First-principles data

Within HSE, β-cadmium indium selenide in I4̄ is found to have a calculated band gap of 1.81 eV. Experiment gives it a band gap of 1.3 eV (β, indirect, absorption edge).